Calculated properties

- ZrTi3Ni4Ge4 (P-43m): PBE0 conventional cell volume (12 atoms) 182.0 Å³
- Bi2PtSr (Cmmm): optB88-vdW conventional cell volume (8 atoms) 241.9 Å³
- AlTi2C MAX phase: PBEsol conventional cell volume 109.4 Å³, number of atoms in the cell 8, volume per atom 13.68 Å³
- KSr2Nb3O10 (Amm2): r²SCAN conventional cell volume (Z = 2) 447.4 Å³
- Li2MgZnH6 (R3): N12 conventional cell volume (hexagonal axes) 256.6 Å³, number of formula units Z 3
- RuTlRbF6 (F-43m): SevenNet-l3i5 (machine-learned potential) conventional cell volume 679.0 Å³, number of formula units Z 4
- Bi8Rh5 (C2/m): r2SCAN+rVV10 conventional cell volume 614.6 Å³, number of atoms in the cell 26
- PdK2F3Cl (Amm2): WC conventional cell volume 275.5 Å³, number of atoms in the cell 14